Simulation summary

compound & symmetry & method & result \\
\hline
Y$_8$CoAl$_3$ & P6$_3$mc & r²SCAN & elastic constant (C11) 102 GPa; elastic constant (C12) 40.7 GPa; elastic constant (C13) 34.7 GPa; elastic constant (C33) 74.6 GPa; elastic constant (C44) 42.4 GPa \\
AgRhSe$_2$ & R-3m & r²SCAN & mean electron mass 0.26 m_e \\
YVO$_3$ & C2/c & HSE06 & electronic permittivity 4.69; refractive index 2.17; birefringence 0.062; reflectance below the gap 0.136; electronic polarisability 7.53 Å³ per formula unit \\
Al$_5$P$_4$As & I-4m2 & r²SCAN & lowest optical phonon at the zone centre (negative if imaginary) 92.60 cm⁻¹; mean lattice thermal conductivity at 300 K 53.53 W/(m K); lattice thermal conductivity across the c axis at 300 K 64.26 W/(m K); mean lattice thermal conductivity at 300 K with a single isotope of each element 53.53 W/(m K) \\
Na$_2$Si$_6$O$_{13}$ & Aea2 & r²SCAN & density 2.35 g/cm³; energy above competing phases 7 meV/atom; cohesive energy 6.08 eV/atom \\
Ta$_4$MoC$_4$ & I4/m & PET-MAD-S 1.6 (machine-learned potential) & lowest optical phonon at the zone centre (negative if imaginary) 78.32 cm⁻¹ \\
Zr$_3$Zn$_2$Al$_4$ & C2/m & r²SCAN & elastic constant (C46) 7.7 GPa \\
Pd$_3$Al$_2$ & I4/mmm & r²SCAN & shear modulus 53.8 GPa; Young's modulus 146 GPa; Poisson ratio 0.36; density 8.67 g/cm³; hydrostatic bulk modulus 169 GPa; universal anisotropy index 2.6 \\